DFT results

| formula | space group | case | theory | result | measured |
|---|---|---|---|---|---|
| Nb2NiBe3 | P63/mmc, no. 194 | - | r2SCAN | density 6.39 g cm⁻³; crystal binding energy relative to isolated atoms 5.09 eV/atom; Fermi-level density of states 0.562 per eV per atom | - |
| Mn2MoCl7 | C2, no. 5 | - | r2SCAN+rVV10 | density 3.37 g cm⁻³; formation energy with respect to competing phases 37 meV per atom; crystal binding energy relative to isolated atoms 3.68 eV/atom | - |
| Y6CoBi2 | P-62m | - | r2SCAN | density 6.63 g cm⁻³; crystal binding energy relative to isolated atoms 4.33 eV/atom; Fermi-level density of states 0.54 per eV per atom | - |
| CoRuF6 | R-3, no. 148 | - | r2SCAN+U | density 4.56 g cm⁻³; formation energy with respect to competing phases -37 meV per atom | - |
| ZnSi(OH)6 | P1, no. 1 | - | r2SCAN+rVV10 | density 3.44 g cm⁻³; crystal binding energy relative to isolated atoms 4.24 eV/atom | - |
| CoNbO4 | P2/c, no. 13 | - | r2SCAN+U | density 5.96 g cm⁻³ | - |
| Pd2ZrSn | Fm-3m, no. 225 | - | r2SCAN | density 9.80 g cm⁻³; formation energy with respect to competing phases 47 meV per atom; crystal binding energy relative to isolated atoms 5.04 eV/atom; Fermi-level density of states 0.41 per eV per atom | - |
| SmRh5 | F-43m, no. 216 | - | PBE | density 10.97 g cm⁻³; formation energy with respect to competing phases 216 meV per atom; Fermi-level density of states 1.91 per eV per atom | - |
| Ra2MgReO6 | Fm-3m | - | r2SCAN | density 9.09 g cm⁻³; formation energy with respect to competing phases -14 meV per atom; crystal binding energy relative to isolated atoms 5.53 eV/atom; Fermi-level density of states 0.37 per eV per atom | - |
| Cu3BrCl2 | P42/mmc | - | r2SCAN+rVV10 | density 3.77 g cm⁻³; formation energy with respect to competing phases 143 meV per atom; crystal binding energy relative to isolated atoms 3.11 eV/atom | - |
| Mn2CrO6 | P42/mnm, no. 136 | - | r2SCAN | density 5.16 g cm⁻³; formation energy with respect to competing phases 14 meV per atom; crystal binding energy relative to isolated atoms 5.05 eV/atom | - |
| IrCuB | Fddd, no. 70 | - | r2SCAN | density 12.37 g cm⁻³; formation energy with respect to competing phases 14 meV per atom; crystal binding energy relative to isolated atoms 5.94 eV/atom; Fermi-level density of states 0.19 per eV per atom | - |
| LiP3S2 | P-3m1 | - | r2SCAN | density 2.91 g cm⁻³; formation energy with respect to competing phases 354 meV per atom; crystal binding energy relative to isolated atoms 3.13 eV/atom; Fermi-level density of states 0.15 per eV per atom | - |
| Li7Sn | R-3m, no. 166 | - | PBE | density 1.85 g cm⁻³; crystal binding energy relative to isolated atoms 2.01 eV/atom; Fermi-level density of states 0.29 per eV per atom | - |
| SnWO3 | P-1, no. 2 | - | r2SCAN+rVV10 | density 7.70 g cm⁻³; formation energy with respect to competing phases 118 meV per atom; crystal binding energy relative to isolated atoms 5.87 eV/atom; Fermi-level density of states 0.07 per eV per atom | - |
| TiVAl5Si | P4/mmm, no. 123 | - | r2SCAN | density 3.71 g cm⁻³; formation energy with respect to competing phases 70 meV per atom; crystal binding energy relative to isolated atoms 4.32 eV/atom; Fermi-level density of states 0.43 per eV per atom | - |
| cubic CoZrF6 | - | - | r2SCAN | density 3.34 g cm⁻³; formation energy with respect to competing phases 27 meV per atom; crystal binding energy relative to isolated atoms 5.30 eV/atom | - |
| FeRu3Ir4 | Cmmm, no. 65 | spin polarization neglected | PBE | density 17.03 g cm⁻³; crystal binding energy relative to isolated atoms 6.83 eV/atom; Fermi-level density of states 1.15 per eV per atom | - |
| KMgBS3 | P213, no. 198 | - | r2SCAN | density 1.96 g cm⁻³; formation energy with respect to competing phases 41 meV per atom; crystal binding energy relative to isolated atoms 4.13 eV/atom | - |
| HfBe5 | P6/mmm | - | PBE | density 6.09 g cm⁻³; formation energy with respect to competing phases -17 meV per atom; crystal binding energy relative to isolated atoms 4.40 eV/atom; Fermi-level density of states 0.27 per eV per atom | density 6.006 g/cm³ (X-ray density) |
| MgScTi2O6 | R3, no. 146 | - | r2SCAN+rVV10 | density 4.12 g cm⁻³; crystal binding energy relative to isolated atoms 6.68 eV/atom; Fermi-level density of states 0.179 per eV per atom | - |
| Heusler ScNi2Ga | - | - | r2SCAN | density 7.18 g cm⁻³; formation energy with respect to competing phases 17 meV per atom; crystal binding energy relative to isolated atoms 4.60 eV/atom; Fermi-level density of states 0.57 per eV per atom | - |
| ordered Sr1.5Ca0.5SiS4 | P1, no. 1 | - | r2SCAN | density 3.00 g cm⁻³; crystal binding energy relative to isolated atoms 4.67 eV/atom | - |
| Li5ReO6 | C2/m, no. 12 | - | r2SCAN+rVV10 | density 5.21 g cm⁻³; formation energy with respect to competing phases -125 meV per atom; crystal binding energy relative to isolated atoms 4.94 eV/atom | - |
| Tl2Pd3Se4 | Fmmm, no. 69 | - | r2SCAN | density 7.80 g cm⁻³; formation energy with respect to competing phases 6 meV per atom; crystal binding energy relative to isolated atoms 3.39 eV/atom | - |
| CoNi4B5 | Cmcm, no. 63 | - | r2SCAN | density 7.37 g cm⁻³; formation energy with respect to competing phases 1 meV per atom; crystal binding energy relative to isolated atoms 5.68 eV/atom; Fermi-level density of states 0.32 per eV per atom | - |
| ordered PaGe2.25Si0.75 | P4/mmm, no. 123 | - | r2SCAN | density 9.19 g cm⁻³; formation energy with respect to competing phases 27 meV per atom; crystal binding energy relative to isolated atoms 5.03 eV/atom; Fermi-level density of states 0.61 per eV per atom | - |
| CsSrBr2Cl | P42/mcm, no. 132 | - | r2SCAN+rVV10 | density 3.64 g cm⁻³; crystal binding energy relative to isolated atoms 3.81 eV/atom | - |
| Y2NiAu | Amm2 | no spin | r2SCAN | density 8.15 g cm⁻³; crystal binding energy relative to isolated atoms 4.72 eV/atom; Fermi-level density of states 0.594 per eV per atom | - |
| Ag3SeBr | P21/m, no. 11 | - | r2SCAN+rVV10 | density 7.40 g cm⁻³; formation energy with respect to competing phases 32 meV per atom; crystal binding energy relative to isolated atoms 2.96 eV/atom | - |
| LaAuO3 | Pnma, no. 62 | - | r2SCAN | density 8.61 g cm⁻³; crystal binding energy relative to isolated atoms 5.17 eV/atom | - |
| Na2ZnSi | Cmcm, no. 63 | - | PBE | density 2.51 g cm⁻³; formation energy with respect to competing phases -27 meV per atom; crystal binding energy relative to isolated atoms 2.01 eV/atom; Fermi-level density of states 0.07 per eV per atom | - |